DFT results

- orthorhombic Ca₃CuAu₆Ge₄ in #44: r2SCAN width of hyperbolic range 0.00 eV, mean interband ε2 from 800 to 2500 nm 32
- orthorhombic Sc₆PtCu₅ in #65: r2SCAN width of hyperbolic range 0.00 eV, mean interband ε2 from 800 to 2500 nm 24
- rhombohedral CaNi₂RhGa₄ in #166: r2SCAN width of hyperbolic range 0.00 eV, mean interband ε2 from 800 to 2500 nm 30
- orthorhombic LaAu₃Sn₂ in #71: r2SCAN width of hyperbolic range 0.00 eV, mean interband ε2 from 800 to 2500 nm 48
- rhombohedral Mg₂AgAl₃ in #166: r2SCAN width of hyperbolic range 0.00 eV, mean interband ε2 from 800 to 2500 nm 69
- delta-Ni₅Ga₃: r2SCAN width of hyperbolic range 0.00 eV, mean interband ε2 from 800 to 2500 nm 49
- tetragonal CaHfPd₂ in #123: r2SCAN width of hyperbolic range 0.00 eV, mean interband ε2 from 800 to 2500 nm 31
- orthorhombic Zr₂Cu₄Zn₅ in #69: r2SCAN width of hyperbolic range 0.00 eV, mean interband ε2 from 800 to 2500 nm 47